Computed values

At the DFT (r2SCAN) level, La2PtSn [Amm2, #38] shows an imaginary part of the interband dielectric function at 3 eV of 11 and an imaginary part of the interband dielectric function at 5 eV of 10.
According to DFT (r2SCAN), YSc2MgCu4 [R-3m, #166] has an imaginary part of the interband dielectric function at 0.5 eV of 102, an imaginary part of the interband dielectric function at 0.75 eV of 68, an imaginary part of the interband dielectric function at 1 eV of 38, an imaginary part of the interband dielectric function at 1.25 eV of 21, an imaginary part of the interband dielectric function at 1.5 eV of 11 and an imaginary part of the interband dielectric function at 2 eV of 9.7.
At the DFT (r2SCAN) level, MgZrTi [P4/nmm, #129] shows an imaginary part of the interband dielectric function at 0.5 eV of 62, an imaginary part of the interband dielectric function at 0.75 eV of 44, an imaginary part of the interband dielectric function at 1 eV of 54, an imaginary part of the interband dielectric function at 1.25 eV of 51, an imaginary part of the interband dielectric function at 1.5 eV of 38 and an imaginary part of the interband dielectric function at 2 eV of 25.
According to DFT (r2SCAN), Hf4SiC2S [P-6m2] has an imaginary part of the interband dielectric function at 0.5 eV of 43, an imaginary part of the interband dielectric function at 0.75 eV of 26, an imaginary part of the interband dielectric function at 1 eV of 26, an imaginary part of the interband dielectric function at 1.25 eV of 26, an imaginary part of the interband dielectric function at 1.5 eV of 26 and an imaginary part of the interband dielectric function at 2 eV of 19.
According to DFT (r2SCAN), SrAu3In3 [Pmmn] has an imaginary part of the interband dielectric function at 3 eV of 11 and an imaginary part of the interband dielectric function at 5 eV of 4.2.
According to DFT (r2SCAN), CaZnGa [C2/m, #12] has an imaginary part of the interband dielectric function at 0.5 eV of 29, an imaginary part of the interband dielectric function at 0.75 eV of 27, an imaginary part of the interband dielectric function at 1 eV of 32, an imaginary part of the interband dielectric function at 1.25 eV of 22, an imaginary part of the interband dielectric function at 1.5 eV of 19 and an imaginary part of the interband dielectric function at 2 eV of 25.
According to DFT (r2SCAN), Ti2Pd5Pt5 [C2/m] has an imaginary part of the interband dielectric function at 3 eV of 21 and an imaginary part of the interband dielectric function at 5 eV of 5.6.
According to r²SCAN+rVV10, CaIr4Bi12 [Im-3, #204] has an imaginary part of the interband dielectric function at 3 eV of 18 and an imaginary part of the interband dielectric function at 5 eV of 7.3.